Calculated properties

| crystal | symmetry | system | lab value | method | remark | result |
|---|---|---|---|---|---|---|
| Zr(0001) [P6₃/mmc] covered by YB₂(101̄1) [P6/mmm] | - | - | - | r2SCAN+rVV10 | - | separation work 3.12 J m-2; shortest interatomic distance across the interface 2.45 Å; work function of YB₂ minus that of Zr -1.04 eV |
| anti-K2NiF4-type Ba₄Bi₂O | - | - | - | GW (G0W0 from r2SCAN) | - | calculated smallest direct gap 1.38 eV; quasi-particle pole strength at the valence band top 0.76; Z factor at the conduction band edge 0.77; calculated band-gap energy (incl. SOC) 0.87 eV; calculated smallest direct gap including spin–orbit coupling (SOC) 0.87 eV |
| TeO₂ | P1̄, no. 2 | - | - | r2SCAN meta-GGA | - | largest ωLO among the polar modes 756 cm-1 |
| GaAlSe₃ | Cc, no. 9 | - | - | r2SCAN+rVV10 | - | formation energy relative to the convex hull 5 meV atom⁻¹; E_coh per atom 3.82 eV per atom; volumetric mass density 4.50 g/cm^3 |
| Ca₃AgGa₃Ge₂ | P6̄2m, no. 189 | - | - | r2SCAN meta-GGA | - | ⟨V_Bader⟩(Ca) 13.9 Å^3; ⟨V_Bader⟩(Ag) 24.2 Å^3; ⟨V_Bader⟩(Ga) 21.4 Å^3; ⟨V_Bader⟩(Ge) 29.4 Å^3 |
| IrSi | Pm3̄m, no. 221 | - | IrSi (Pnma): formation enthalpy -134 kJ/mol, or -0.694 eV/atom (298 K) | r2SCAN meta-GGA | - | formation energy from the elements -0.23 eV per atom |
| NaAg₂AlF₆ | R3̄, no. 148 | - | - | r2SCAN with spin–orbit coupling | - | valence-band spin splitting Δv 0.00 meV; linear spin-splitting coefficient for holes 0.00 eV Å; conduction-electron spin splitting 0.00 meV; spin-splitting parameter α of the conduction band 0.00 eV Å |
| RbMnVCl₆ | C2, no. 5 | - | - | r2SCAN+U+rVV10 | - | mean atomic volume 28.3 Å³/atom |
| CaCrP2O7 | P-1 | at 600 K | - | r2SCAN+U | - | lattice thermal conductivity κL 2.1 W/(m·K); isotopically pure lattice thermal conductivity 2.1 W/(m·K); lattice thermal conductivity of a polycrystal with 100 nm grains 1.9 W/(m·K); lattice thermal diffusivity (D_lat) 0.71 mm²/s; ρc_v 2.96 MJ/(m³ K); heat-capacity-weighted mean anharmonic linewidth relative to frequency (%) 4.5 |
| Na₆ZnSi₂ | C2/m, no. 12 | - | - | HSE06 hybrid DFT | - | calculated smallest direct gap 0.42 eV; calculated band-gap energy (incl. SOC) 0.26 eV |
| Ca₂Pt₄Ge₃Bi | P4̄m2, no. 115 | - | - | r2SCAN meta-GGA | - | N_3d(EF) of Ca in states/(eV·Ca atom) 0.30; N_5d(EF) of Pt in states/(eV·Pt atom) 0.34; N_4s(EF) of Ge in states/(eV·Ge atom) 0.068; N_4p(EF) of Ge in states/(eV·Ge atom) 0.47; N_6s(EF) of Bi in states/(eV·Bi atom) 0.085; N_6p(EF) of Bi in states/(eV·Bi atom) 0.33 |
| Ti₂FeB₂ | Cmmm, no. 65 | - | - | r2SCAN meta-GGA | - | TN 450 K; TMF 657 K; Weiss temperature θW 591 K; maximum magnon velocity 23 km s⁻¹ |
| Cd₂Ta₂O₇ | Fd3̄m, no. 227 | electron carriers | - | r2SCAN with spin–orbit coupling | - | thermopower S with 1e+18 carriers/cm³ at room temperature -358 μV K⁻¹; thermopower S with 1e+19 carriers/cm³ at room temperature -172 μV K⁻¹; thermopower S with 1e+20 carriers/cm³ at room temperature -50 μV K⁻¹ |
| CuS/4H-SiC(0001) | - | - | - | r2SCAN with HSE06 band edges | this method failed its lab check | p-type Schottky barrier 2.21 eV |
| Sr₂Sb₂O₂Te₃ | C2/m, no. 12 | - | - | r2SCAN+rVV10 | - | nearest-neighbour Sb–O distance 1.98 Å; nearest-neighbour Sr–O distance 2.50 Å; nearest-neighbour Sb–Te distance 3.02 Å |
| SrCaPtZn | Amm2 | - | - | r2SCAN meta-GGA | - | Drude plasma energy ħΩ_p 3.86 eV; √⟨v_F²⟩ 5.19 ×10⁵ m/s; resistivity–mean free path product (ρλ) 18.9 ×10⁻¹⁶ Ω m²; min. plasma freq. 3.06 eV; maximum Drude plasma frequency 4.61 eV; figure of merit ρλ along the optimal transport axis 15.0 ×10⁻¹⁶ Ω m² |
| CdSb₂S₄ | C2/m, no. 12 | - | - | r2SCAN+rVV10 | - | avg. Bader charge (Cd) 1.01 e; avg. Bader charge (Sb) 1.27 e; avg. Bader charge (S) -0.89 e |
| Na₂Si₂O₅ | I4₁, no. 80 | - | - | r2SCAN meta-GGA | - | incompressibility 47 GPa |
| MnCoCdSi | P4mm, no. 99 | +1.2% equibiaxial strain in (100) | - | PET-OMat-S (machine-learned potential) | - | mean atomic volume 13.7 Å³/atom |
| Ag₅Rh₂F₁₂ | C2/m, no. 12 | - | - | r2SCAN meta-GGA | - | elastic stiffness C11 103 GPa; elastic stiffness C12 57.3 GPa; elastic stiffness C13 45.5 GPa; elastic stiffness C22 126 GPa; elastic stiffness C23 43.2 GPa; elastic stiffness C33 57.8 GPa |
| La2PdPtSb2 | P3m1 | - | - | r2SCAN+rVV10 | - | palladium electric field gradient (Vzz) 14.0 ×10²¹ V/m²; asymmetry parameter η of the Pd EFG tensor 0.00; Pd quadrupolar coupling constant CQ (absolute value) 223 MHz; max. NQR freq. (Pd) 66.8 MHz |
| Ba2Sc2(B2O5)(BO3)2 | C2/c | neutral O vacancy, site 4e at 0 0.58 0.25, O-rich | - | r2SCAN meta-GGA | - | unrelaxed E_form 6.80 eV; net magnetic moment change Δμ 0.0 μB |
| LaOF(101) [P4/nmm] covered by PdCoO₂(011̄5) [R3̄m] | - | - | - | r2SCAN+rVV10 | this method failed a lab check: work of separation | separation work 1.31 J m-2 |
| Zr₂Ir₆B | Fm3̄m, no. 225 | - | - | r2SCAN meta-GGA | metallic, and in good metals electrons carry most of the heat | ratio of bulk to shear moduli (K/G) 1.90; longitudinal elastic wave velocity (vl) 5.40 km s⁻¹; transverse acoustic velocity 3.01 km s⁻¹; average speed of sound 3.35 km s⁻¹; Debye temperature θD 408 K; minimum phonon thermal conductivity 1.1 W/(m·K) |
| LiBaNpF8 | P1 | - | - | r2SCAN+U | - | Np-site μ_spin magnitude (incl. SOC) 1.61 μB; total spin magnetic moment with spin-orbit coupling 1.86 μB per formula unit |
| HfZrO₄ | Pc, no. 7 | Al replacing Zr complexed with La replacing Zr, alloy with ordered site occupancy | - | PBE0 | the host may rearrange around Al_Zr–La_Zr(0) | ε(0/2-) − Ev 1.97 eV |
| TaNbW₂Co₈ | P3m1, no. 156 | - | - | r2SCAN meta-GGA | - | formation energy from the elements 0.08 eV per atom |
| AuAg5Zn6 | Cmmm | (010) surface, 19.7 Å film | - | r2SCAN meta-GGA | - | electronic density of states near the Fermi level (within about 0.2 eV) 0.257 states/eV per atom |
| CuMo₂SbO₈ | C2/c, no. 15 | - | - | HSE06 with spin–orbit coupling | - | undoped Seebeck coefficient α at 900 K (scattering rate ∝ DOS) -845 μV K⁻¹ |
| Pt5Cu | Pm | - | - | PET-MAD-S 1.6 (machine-learned potential) | doubtful | mean atomic volume 15.0 Å³/atom |
| Ca2Ag | Pnma | - | - | r2SCAN meta-GGA | - | avg. Bader charge (Ca) 0.88 e; avg. Bader charge (Ag) -1.77 e |
| HfSnPt2Se8 | C2/m | neutral Se vacancy (site 2 of 4), 24-atom cell | - | optB88-vdW | - | electronic density of states near the Fermi level (within about 0.4 eV) 0.282 states/eV per atom |